Ba2MgMnO6 [Fm-3m, No. 225] by DFT (PBE) => unit-cell volume 508.8 Å³, number of formula units Z 4
Ti8C5 [R-3m] by GFN1-xTB (tight binding) => unit-cell volume (hexagonal axes) 461.8 Å³, number of formula units Z 3
orthorhombic SiS2 [Ibam] by rev-vdW-DF2 => unit-cell volume 289.4 Å³, number of formula units Z 4
LaNiAl4 [Cmcm, No. 63] by DFT (PBE) => unit-cell volume 445.9 Å³, number of formula units Z 4
Cu2ZnSnS4 [Ama2] by PBEsol+D3(BJ) => unit-cell volume 606.7 Å³, number of formula units Z 4
Cs2AgTaS4 [Fddd, No. 70] by r²SCAN+rVV10 => unit-cell volume (64 atoms) 2036 Å³
aluminum antimonide [F-43m, No. 216] by DFT (PBE) => unit-cell volume 244.2 Å³, number of formula units Z 4
strontium metasilicate [P2_12_12_1, No. 19] by DFT (PBE) => unit-cell volume (Z = 4) 294.8 Å³, volume per atom 14.74 Å³